[HSE] Ga3AgAs2Se2 (P-4m2), temperature: 300: largest principal value of the lattice thermal conductivity tensor at 300 K (HSE06, phonon BTE) = 3.99 W/(m K), HSE06-BTE average κ_lat at 300 K with no isotope scattering = 3.22 W/(m K), four-phonon scattering rate normalized to the total rate for heat-carrying phonons at 300 K (BTE at the HSE06 level) = 18.9 %, phonon mean free path at which the normalized cumulative κL reaches 0.5 (BTE with HSE06, T = 300 K) = 21.8 nm, κL along a at 300 K (HSE06, BTE) = 3.99 W/(m K), phononic thermal conductivity κph parallel to the crystallographic b axis at 300 K from the BTE at the HSE06 level = 3.99 W/(m K)
[HSE] NiNa3O3 (P-1), temperature: 300 (remark: without scattering by spins): largest principal value of the lattice thermal conductivity tensor at 300 K (HSE06, phonon BTE) = 2.84 W/(m K), HSE06-BTE average κ_lat at 300 K with no isotope scattering = 2.55 W/(m K), κL along a at 300 K (HSE06, BTE) = 2.28 W/(m K), phononic thermal conductivity κph parallel to the crystallographic b axis at 300 K from the BTE at the HSE06 level = 2.78 W/(m K), κL,c (300 K, BTE, HSE06) = 2.54 W/(m K)
[HSE06+D3] NpBi6O12 (R-3), temperature: 300 (remark: without scattering by spins): largest principal value of the lattice thermal conductivity tensor at 300 K (HSE06, phonon BTE) = 2.80 W/(m K), HSE06-BTE average κ_lat at 300 K with no isotope scattering = 2.25 W/(m K), κL along a at 300 K (HSE06, BTE) = 1.98 W/(m K), phononic thermal conductivity κph parallel to the crystallographic b axis at 300 K from the BTE at the HSE06 level = 1.98 W/(m K), κL,c (300 K, BTE, HSE06) = 2.80 W/(m K)
[HSE] olivine-type CaYGaO4 (Pnma), temperature: 300: largest principal value of the lattice thermal conductivity tensor at 300 K (HSE06, phonon BTE) = 10.71 W/(m K), HSE06-BTE average κ_lat at 300 K with no isotope scattering = 9.25 W/(m K), four-phonon scattering rate normalized to the total rate for heat-carrying phonons at 300 K (BTE at the HSE06 level) = 3.1 %, phonon mean free path at which the normalized cumulative κL reaches 0.5 (BTE with HSE06, T = 300 K) = 67.8 nm, κL along a at 300 K (HSE06, BTE) = 7.34 W/(m K), phononic thermal conductivity κph parallel to the crystallographic b axis at 300 K from the BTE at the HSE06 level = 10.71 W/(m K)
[HSE] Ta3FeCu3O12 (R-3), temperature: 300 (remark: without scattering by spins): largest principal value of the lattice thermal conductivity tensor at 300 K (HSE06, phonon BTE) = 9.58 W/(m K), HSE06-BTE average κ_lat at 300 K with no isotope scattering = 8.69 W/(m K), κL along a at 300 K (HSE06, BTE) = 8.18 W/(m K), phononic thermal conductivity κph parallel to the crystallographic b axis at 300 K from the BTE at the HSE06 level = 8.18 W/(m K), κL,c (300 K, BTE, HSE06) = 9.58 W/(m K)